Computed values

1. RbMgI3 (P63/mmc), (21-30) surface: r2SCAN+rVV10 specific surface energy 0.18 J m⁻²
2. rhombohedral Y₅Hf₃N₈ (R3̄m, #166): the RPA on formation and cohesion (on r2SCAN's orbitals) formation energy in the random phase approximation -1.89 eV per atom, atomisation energy per atom within the random phase approximation (RPA) 6.80 eV per atom
3. monoclinic Rb₃Ca(AsO₄)₂ (C2/m, #12): r2SCAN meta-GGA VBM offset between the two spin channels 0.02 eV, onset of opposite-spin states above the bottom of the conduction band 3.53 eV
4. RhCoHgAl (F-43m), on the lattice of RhCoZnAl: DFT-LDA net magnetic moment μ 0.00 Bohr magnetons per atom